DFT results

We ran strained cells' stresses (r2SCAN+rVV10) on AgCuInGaTe4 in I-4, No. 82 (temperature: 900, bands: hse06, carriers: holes, doping: 19) and found that its AMSET input longitudinal modulus is 77 GPa.